First-principles data

- Y₃Fe₂Hg (P4/mmm): HSE06 (remark: not the ground state; doubtful) unit cell volume (Z = 1) 142.7 Å³, volume per atom 23.79 Å³
- C11b TaNi₂: HSE06 unit cell volume (Z = 2) 77.18 Å³
- Zr₃O (P6₃22): r2SCAN unit cell volume 143.7 Å³, number of formula units Z 2
- CsHf₄Ge₄Te₄ (Cmmm): r2SCAN+rVV10 unit cell volume 709.0 Å³, number of formula units Z 2, volume per atom 27.27 Å³
- YScSbSe (R3m): r2SCAN unit cell volume (hexagonal axes, Z = 3) 298.4 Å³
- ZrAsBr (P3m1): PBE+D3(BJ) unit cell volume (Z = 1) 76.20 Å³
- Li₆CuFe₂O₁₀ (C2/m): r2SCAN+U unit cell volume (38 atoms) 331.4 Å³, volume per atom 8.720 Å³
- Cs₂BiAlO₄ (Pmn2₁): r2SCAN unit cell volume (Z = 2) 333.3 Å³
- Hg₂SiSeS₃ (P1): HSE06 unit cell volume 170.7 Å³, number of formula units Z 1
- spinel Cd₂SnO₄: PBE unit cell volume 802.5 Å³, number of formula units Z 8, volume per atom 14.33 Å³
- Ti2In2P (R-3m): PBEsol unit cell volume (hexagonal axes) 292.3 Å³, number of formula units Z 3
- Pt₄ZnGa₃Ge₄ (P4̄3m): PBEsol unit cell volume 210.0 Å³, number of formula units Z 1
- Ir₃RuO₈ (Immm): r2SCAN+rVV10 unit cell volume (Z = 2) 251.5 Å³
- Zr₆RhIn₂ (P6̄2m): r2SCAN unit cell volume (9 atoms) 198.2 Å³
- Li₂MgIn (F4̄3m): r2SCAN unit cell volume (16 atoms) 312.6 Å³
- In₂TeN (Ama2): LDA unit cell volume (Z = 8) 816.8 Å³, volume per atom 25.52 Å³